Computed values

## Bi2SeS2 in #160
perturbation theory (r²SCAN) results
ε_∞ used in AMSET: 12.9

## divanadium pentoxide in #9, temperature: 900, bands: hse06, carriers: electrons, doping: 19
perturbation theory (r²SCAN) results
ε_∞ used in AMSET: 5.5

## Sb2OSe2 in C2/m
perturbation theory (r²SCAN) results
ε_∞ used in AMSET: 10.0

## RhPt3NaCs2Te6 in #166, temperature: 300, bands: hse06, carriers: holes, doping: 19
perturbation theory (r²SCAN) results
ε_∞ used in AMSET: 10.5